Computed values

r²SCAN gives Sc3NiGe2 in Pnma, #62 an E above hull of 18 meV atom⁻¹, an energy of cohesion of 4.93 eV/atom, an electronic DOS g(EF) of 0.51 per eV per atom, a γ_bare of 7.20 mJ/(mol K²) and a crystallographic density Dx of 5.05 g cm⁻³.
r²SCAN gives Zr3FePd12 in P4/mmm an E above hull of 0.0 meV atom⁻¹, an energy of cohesion of 5.11 eV/atom, an electronic DOS g(EF) of 0.11 per eV per atom, a γ_bare of 4.2 mJ/(mol K²) and a crystallographic density Dx of 10.68 g cm⁻³.